First-principles data

Hf₅MoN₆ [P6̄2m, #189], (101̄0) surface plane, 4.6 Å film by DFT (PBEsol) -> surface energy 2.76 J/m²